DFT results

formula	space group	case	theory	remark	result	measured
Ba3MnNbO7	I4mm	-	r²SCAN+U	the magnetic order is undecided	net magnetic moment 0.32 μB/atom	-
cadmium thiogallate (CdGa2S4)	-	-	PBEsol	-	elastic Debye temperature 279.1 K	CdGa2S4 (phase not stated): Debye temperature = 394 K (100 K, calorimetric, effective value from heat capacity at the stated temperature)
B2 CuPd	-	-1.2% equibiaxial strain in (001)	MEAM (force field)	without LO-TO splitting	highest zone-center phonon frequency 181 cm-1	-
Ta2H7SiAs3O18	Pc	-	r²SCAN	-	formation energy -1.77 eV/atom	-
trigonal AlBe2Si2O7F	P312	-	r²SCAN	-	volume 9.4 Å³/atom	-
Ru2CrSb	Fm-3m	-	r²SCAN	-	density 10.44 g/cm³; energy above competing phases 4 meV/atom; cohesive energy 4.76 eV/atom; states at Fermi level 0.77 per eV per atom	-
orthorhombic Mn2GeO4 (manganese(II) orthogermanate)	Cmcm	-	r²SCAN+U	-	density 4.85 g/cm³; energy above competing phases 19 meV/atom	Mn2GeO4 (δ, Sr2PbO4 type, Pbam): density = 5.68 g/cm³ (X-ray density)
rhombohedral NaO3Br	R3m	-	LAK	-	hole mass (harmonic mean over directions) 0.979 m_e	-